First-principles data

According to LDA, monoclinic Sr3PN (Cm, #8) (remark: doubtful: it includes the strain energy of another functional's geometry) has an E_mix (ref. Sr3N2 and Sr3P2, both C2/m) of 96.17 meV per atom.